Computed values

According to PBE, HfZr₃O₈ [#115] has a unit cell volume of 137.9 Å³ and a number of formula units Z of 1. At the PET-MAD-S 1.6 (machine-learned potential) level, AlSb [F-43m] shows a unit cell volume of 236.6 Å³ and a number of atoms in the cell of 8. According to PET-OMat-S (machine-learned potential), ErZrC₄ [#47] has a unit cell volume (6 atoms) of 62.59 Å³. According to r²SCAN, LiMgPtSn [F-43m] has a unit cell volume (16 atoms) of 268.1 Å³ and a volume per atom of 16.76 Å³.